* WCoTeO6 in P2_12_12: r2SCAN+U+rVV10 shifted to the HSE06 gap onset of direct absorption at 1 per μm 4.29 eV, theoretical onset above band gap 0.21 eV, onset of direct absorption at 10 per μm 4.57 eV, direct absorption at 589 nm 0.00 per μm, efficiency of an ideal solar cell 0.5 μm thick by direct absorption 0.0 %
* YRb2CsCl6 in P2_1/c: r2SCAN+rVV10 shifted to the HSE06 gap onset of direct absorption at 1 per μm 6.77 eV, theoretical onset above band gap 0.17 eV, onset of direct absorption at 10 per μm 6.93 eV, direct absorption at 589 nm 0.00 per μm, efficiency of an ideal solar cell 0.5 μm thick by direct absorption 0.0 %
* Er(SO4)(OH) in P21/c: r2SCAN shifted to the HSE06 gap (remark: 4f levels left out) onset of direct absorption at 1 per μm 7.98 eV, theoretical onset above band gap 0.25 eV, onset of direct absorption at 10 per μm 8.21 eV, direct absorption at 589 nm 0.00 per μm, efficiency of an ideal solar cell 0.5 μm thick by direct absorption 0.0 %
* Cs2SiBrCl5 in I4mm: r2SCAN+rVV10 shifted to the HSE06 gap onset of direct absorption at 1 per μm 4.57 eV, theoretical onset above band gap 0.58 eV, onset of direct absorption at 10 per μm 5.77 eV, direct absorption at 589 nm 0.00 per μm, efficiency of an ideal solar cell 0.5 μm thick by direct absorption 0.0 %
* FrSbO5H4 in P-1: r2SCAN shifted to the HSE06 gap onset of direct absorption at 1 per μm 5.62 eV, theoretical onset above band gap 0.38 eV, onset of direct absorption at 10 per μm 6.39 eV, direct absorption at 589 nm 0.00 per μm, efficiency of an ideal solar cell 0.5 μm thick by direct absorption 0.0 %
* CsK2ZnH5 in I4/mcm: r2SCAN shifted to the HSE06 gap onset of direct absorption at 1 per μm 4.07 eV, theoretical onset above band gap 0.11 eV, onset of direct absorption at 10 per μm 5.16 eV, direct absorption at 589 nm 0.00 per μm, efficiency of an ideal solar cell 0.5 μm thick by direct absorption 0.0 %
* La2AgRbBr8 in P2/m: r2SCAN+rVV10 shifted to the HSE06 gap onset of direct absorption at 1 per μm 4.12 eV, theoretical onset above band gap 0.30 eV, onset of direct absorption at 10 per μm 4.78 eV, direct absorption at 589 nm 0.00 per μm, efficiency of an ideal solar cell 0.5 μm thick by direct absorption 0.0 %
* C6H15NO2 in P-1: r2SCAN+rVV10 shifted to the HSE06 gap onset of direct absorption at 1 per μm 6.98 eV, theoretical onset above band gap 0.20 eV, onset of direct absorption at 10 per μm 7.76 eV, direct absorption at 589 nm 0.00 per μm, efficiency of an ideal solar cell 0.5 μm thick by direct absorption 0.0 %
* ThKCl5 in C2/c: r2SCAN+rVV10 shifted to the HSE06 gap onset of direct absorption at 1 per μm 5.89 eV, theoretical onset above band gap 0.00 eV, onset of direct absorption at 10 per μm 6.14 eV, direct absorption at 589 nm 0.00 per μm, efficiency of an ideal solar cell 0.5 μm thick by direct absorption 0.0 %
* alpha-caesium pentaborate: r2SCAN shifted to the HSE06 gap onset of direct absorption at 1 per μm 8.32 eV, theoretical onset above band gap 0.51 eV, onset of direct absorption at 10 per μm 8.46 eV, direct absorption at 589 nm 0.00 per μm, efficiency of an ideal solar cell 0.5 μm thick by direct absorption 0.0 %
* Al2CeBa3O8 in P-3m1: r2SCAN shifted to the HSE06 gap onset of direct absorption at 1 per μm 3.62 eV, theoretical onset above band gap 0.34 eV, onset of direct absorption at 10 per μm 3.97 eV, direct absorption at 589 nm 0.00 per μm, efficiency of an ideal solar cell 0.5 μm thick by direct absorption 0.8 %
* Gd3O4Cl in Cmcm: r2SCAN shifted to the HSE06 gap onset of direct absorption at 1 per μm 5.80 eV, theoretical onset above band gap 0.37 eV, onset of direct absorption at 10 per μm 6.09 eV, direct absorption at 589 nm 0.00 per μm, efficiency of an ideal solar cell 0.5 μm thick by direct absorption 0.0 %
* ZnSmFrSe3 in Cmcm: r2SCAN+rVV10 shifted to the HSE06 gap (remark: 4f levels left out) onset of direct absorption at 1 per μm 3.05 eV, theoretical onset above band gap 0.15 eV, onset of direct absorption at 10 per μm 3.55 eV, direct absorption at 589 nm 0.00 per μm, efficiency of an ideal solar cell 0.5 μm thick by direct absorption 3.8 %
* barium fluorotitanate (BaTiF6) in R-3: r2SCAN shifted to the HSE06 gap onset of direct absorption at 1 per μm 7.25 eV, theoretical onset above band gap 0.04 eV, onset of direct absorption at 10 per μm 7.33 eV, direct absorption at 589 nm 0.00 per μm, efficiency of an ideal solar cell 0.5 μm thick by direct absorption 0.0 %
* Sc2SrSi3O10 in P2_1/m: r2SCAN shifted to the HSE06 gap onset of direct absorption at 1 per μm 6.94 eV, theoretical onset above band gap 0.15 eV, onset of direct absorption at 10 per μm 7.01 eV, direct absorption at 589 nm 0.00 per μm, efficiency of an ideal solar cell 0.5 μm thick by direct absorption 0.0 %
* scandium(III) fluoride (ScF3) in P6/mmm: r2SCAN shifted to the HSE06 gap onset of direct absorption at 1 per μm 9.30 eV, theoretical onset above band gap 0.50 eV, onset of direct absorption at 10 per μm 9.36 eV, direct absorption at 589 nm 0.00 per μm, efficiency of an ideal solar cell 0.5 μm thick by direct absorption 0.0 %